According to DFT (r2SCAN), the Ta-Ti-W compound TaTiW8 (P-1) has a D(E) averaged from about 0.2 eV below to about 0.2 eV above E_F of 0.447 states/eV per atom.

At the WC level, ordered Ba0.5Ca0.5 (P63/mmc) (in the BaSr lattice) shows a D(E) averaged from about 0.2 eV below to about 0.2 eV above E_F of 1.394 states/eV per atom and a mean Fermi velocity ⟨v_F⟩ of 2.303 10⁵ m/s.

At the GAM level, WPt2Se3Te3 (Cm) (at 4 GPa) shows a D(E) averaged from about 0.2 eV below to about 0.2 eV above E_F of 0.621 states/eV per atom.

At the hybrid DFT (HSE06) level, Hf3TaPd2 (P4mm) (on the lattice of Hf3ZrPd2) shows a D(E) averaged from about 0.2 eV below to about 0.2 eV above E_F of 0.536 states/eV per atom.

At the hybrid DFT (HSE06) level, Al4NP2Sb (P3m1) shows a D(E) averaged from about 0.2 eV below to about 0.2 eV above E_F of 0.073 states/eV per atom, a second-order elastic constant C11 of 94.95 GPa, a second-order elastic constant C12 of 95.71 GPa, a second-order elastic constant C13 of 57.12 GPa, a second-order elastic constant C33 of 181.0 GPa and a second-order elastic constant C44 of 35.16 GPa.

At the hybrid DFT (HSE06) level, the Co-Ag-Bi compound CoAgBi6 (R-3) shows a D(E) averaged from about 0.2 eV below to about 0.2 eV above E_F of 0.491 states/eV per atom, a second-order elastic constant C11 of 64.19 GPa, a second-order elastic constant C12 of 69.43 GPa, a second-order elastic constant C13 of 44.74 GPa, a second-order elastic constant C33 of 59.25 GPa and a second-order elastic constant C44 of 20.31 GPa.

According to DFT (LDA), W2TaSe4Te2 (P3m1) has a D(E) averaged from about 0.2 eV below to about 0.2 eV above E_F of 0.535 states/eV per atom.

At the DFT (r2SCAN) level, MgCdPt2In2 (P-4m2) (-2% biaxial strain in the (001) plane) shows a D(E) averaged from about 0.2 eV below to about 0.2 eV above E_F of 0.392 states/eV per atom and a mean in-plane stress (negative in compression) of -2.147 GPa.